| compound | space group | case | method | remark | γ<sub>el</sub> [mJ/(mol K²)] |
|---|---|---|---|---|---|
| Zr<sub>5</sub>VRu<sub>4</sub> (110) surface | No. 123 | 4.6 Å film | PBEsol+DMFT | not the ground state | 35.43 |
| TaFe<sub>4</sub>Cd | No. 216 | - | PBEsol+DMFT | - | 58.296 |
| LuFe<sub>2</sub>CoC | No. 123 | on the lattice of ScFe2CoC | PBEsol+DMFT | doubtful: a control may not isolate what it is meant to, or may not be quite as described | 25.935 |
| TiSb3P | Pm | +1% uniaxial strain along [010] | PBEsol+DMFT | - | 9.570 |
| IrRh<sub>7</sub> | No. 225 | - | PBEsol+DMFT | - | 28.480 |
| ZrNbO<sub>4</sub> (110) surface | No. 109 | 7.2 Å film | PBEsol+DMFT | - | 14.208 |
| Ta<sub>2</sub>RuSi<sub>2</sub> | No. 127 | - | PBEsol+DMFT | - | 1.495 |
| Y<sub>2</sub>Ta<sub>2</sub>Rh<sub>3</sub> | No. 166 | - | PBEsol+DMFT | - | 11.753 |